First-principles data

SCAN predicts that MgMoF6 [No. 225] (remark: another spin order may be lower) has a total magnetic moment of 2.0 μB/formula unit. DFT (PBEsol) predicts that CdGdPtGe2 [No. 22] (remark: another spin order may be lower) has a total magnetic moment of 6.93 μB/formula unit.